## monoclinic Pu₂AcK₃O₉ in C2
r2SCAN+U results
magnetization M: 0.0 μB/atom

## C22H40N6NiO2 in P-1
r2SCAN+rVV10 results
distance between the nearest nitrogen and hydrogen atoms: 1.02 Å
distance between the nearest hydrogen and carbon atoms: 1.09 Å
distance between the nearest nitrogen and carbon atoms: 1.19 Å
distance between the nearest carbon and oxygen atoms: 1.21 Å
distance between the nearest nitrogen and nickel atoms: 2.07 Å

## monoclinic C₂H₁₂Ga₂N₂ in P2₁/c, at 4 GPa
vdW-DF-C09 results
remark: doubtful
direction-averaged hole mass m_h (harmonic mean): 1.666 mₑ

## hexagonal Pd₁₃Y₃B₂ in P6/mmm
DFT (r2SCAN) results
density of states at the Fermi level: 0.34 per eV per atom